Computed values

- triclinic TlRe3Se4Cl2 in #2: r2SCAN+rVV10 Se a-axis RMS displacement at 298 K 0.092 Å, root-mean-square displacement of selenium atoms along b at 298 K 0.101 Å, root-mean-square displacement of selenium along the c axis at 298 K 0.103 Å, Cl a-axis RMS displacement at 298 K 0.150 Å, root-mean-square displacement of chlorine atoms along b at 298 K 0.137 Å, root-mean-square displacement of chlorine along the c axis at 298 K 0.111 Å
- orthorhombic Gd5Y3O12 in #24, temp. 300 K: r²SCAN 50% quantile of the κ_L-weighted phonon frequency distribution 47 1/cm, 90% quantile of the κ_L-weighted phonon frequency distribution 93 1/cm
- orthorhombic V3WRu2 in #65: r²SCAN CIE 1976 lightness 83, color coordinate a* -1, b* -1, C* 1
- Bi2O3 in P21/c: r²SCAN elastic constant C11 43.2 GPa, elastic constant C12 15.1 GPa, elastic constant C13 24.3 GPa, elastic constant C22 105 GPa, elastic constant C23 34.7 GPa, elastic constant C33 64.4 GPa
- Cu3Au-type MnPt3(221): r²SCAN work function 4.9 eV
- β-tungsten(VI) oxide in #60, O_i: HSE06 (remark: further charges may be stable) (+2/0) charge transition level above the VBM 1.75 eV, (+2/0) charge transition level below the CBM 1.13 eV, (0/-2) charge transition level above the VBM 2.49 eV, (0/-2) charge transition level below the CBM 0.39 eV
- ZrAu3 in Pmmn, -1.5% biaxial strain in the (010) plane: PBEsol electronic density of states near the Fermi level (within about 0.2 eV) 0.476 states/eV per atom, E_strain 5.206 meV atom⁻¹, avg. in-plane stress (+ = tension) -2.995 GPa
- ScMgCd2 in Fm-3m: r²SCAN electronic density of states at the Fermi level N(E_F) 0.35 per eV per atom
- orthorhombic Ba2TeSe3 in #71: r2SCAN + spin-orbit coupling (remark: The undoped crystal's own electrons and holes change the coefficient by 10 μV/K or more up to 10²¹ per cm³ at 300 K, up to 10²¹ at 600 K and up to 10²¹ at 900 K, and the second set's often at heavier doping and lower temperature too. Those values, of which some even have their sign reversed, hang on the overlap, and on giving electrons and holes the same relaxation time. r2SCAN can close a real gap. HSE06 gives these bands no gap) S_a (undoped, 300 K) 16 μV/K, S_a (undoped, 600 K) 32 μV/K, S_a (undoped, 900 K) 48 μV/K, Seebeck tensor component S_bb at 600 K without doping -4 μV/K, Seebeck tensor component S_bb at 900 K without doping -7 μV/K
- rhombohedral Y8ZnGe3Te4 in #166: r2SCAN+rVV10 magnitude of the Ge quadrupole coupling constant 13.0 MHz, highest ν_NQR(Ge) 2.05 MHz
- monoclinic Na3Cd2CoO6 in #12: HSE06 largest sphere-integrated Co moment magnitude 1.06 Bohr magnetons, largest sphere-integrated O moment magnitude 0.17 Bohr magnetons
- tetragonal Sr4CoCuAg2N2 in #139: BEEF-vdW magnetization M 0.1 μ_B/atom
- cubic TiV2Al in #216: r²SCAN wavelength at the reflectance minimum 520 nm, reflectance at the dip minimum 48 %
- tetragonal MgAg2SiTe4 in #121: r²SCAN a-axis lattice constant 6.290 Å, c 12.64 Å, ρ 5.170 g/cm3, avg. NN distance r_NN 2.637 Å, mean bond length at the Te site for 4-fold coordination 2.733 Å
- orthorhombic SrAgGa2Sn in #44: r²SCAN principal component of the electric field gradient at the strontium site 1.73 ×10²¹ V/m², η_Q(Sr) 0.29, magnitude of the Sr quadrupole coupling constant 12.8 MHz, highest ν_NQR(Sr) 2.11 MHz, principal component of the electric field gradient at the silver site -5.43 ×10²¹ V/m², η_Q(Ag) 0.01
- WS2 on ZrSe3: r2SCAN+rVV10 with HSE06 band edges CBO (WS2 − ZrSe3) 0.795 eV